Calculated properties

Within DFT-HSE06, Ca<sub>2</sub>Pd<sub>3</sub>O<sub>8</sub> (R-3m) is found to have a calculated least direct gap of 2.82 eV. Within QSGW, foordite (tin niobate) (at the r2SCAN geometry) is found to have a calculated least direct gap of 3.66 eV. Within r²SCAN+rVV10, ZnGeSe<sub>2</sub> (P3m1) is found to have a calculated least direct gap of 1.58 eV. Within r²SCAN+rVV10, KSr<sub>2</sub>LaTe<sub>4</sub> (P2/m) is found to have a calculated least direct gap of 1.34 eV and a calculated band gap with spin-orbit coupling of 1.09 eV.